Calculated properties

According to r²SCAN, the IrMnMoSi (110) surface (F-43m) (6.3 Å film) (remark: doubtful) has a net magnetic moment μ of 0.58 μB per atom. According to LAK, cerium hexaboride (Pm-3m) (remark: in its own antiferromagnetic order) has a net magnetic moment μ of 0.00 μB per atom. According to r²SCAN+U+rVV10, geminite (CuHAsO4·H2O) has a net magnetic moment μ of 0.00 μB per atom. At the r²SCAN level, Au2V (Immm) shows a net magnetic moment μ of 0.00 μB per atom. At the r²SCAN level, Sc2N (P6_3mc) shows a net magnetic moment μ of 0.00 μB per atom. At the r²SCAN+rVV10 level, SnBe2Ge2As2Te (P-4m2) shows a net magnetic moment μ of 0.00 μB per atom. At the GGA-PBEsol level, molybdenum oxydichloride (C2/m) shows a net magnetic moment μ of 0.00 μB per atom. According to r²SCAN, Ag3K4CsF12 (Im-3) has a net magnetic moment μ of 0.10 μB per atom. According to HLE17, Fe2Ba3GeO9 (P-3m1) has a net magnetic moment μ of 0.58 μB per atom. According to r²SCAN+rVV10, Tb2Pb2O7 (Fd-3m) (remark: 4f moments left out) has a net magnetic moment μ of 0.00 μB per atom. According to r²SCAN, HfScSi (Fmmm) has a net magnetic moment μ of 0.00 μB per atom. According to r²SCAN+D4, Nd3GaC3 (P63/m) (remark: 4f moments left out) has a net magnetic moment μ of 0.00 μB per atom.